DFT results

| Formula | Space group | Theory | Result |
|---|---|---|---|
| CeCrOsO6 | #14 | r2SCAN+U | unit cell volume 419.0 Å³; number of atoms in the cell 36 |
| HfN | P63/mmc | DFT-PBEsol | unit cell volume (4 atoms) 45.67 Å³; volume per atom 11.42 Å³ |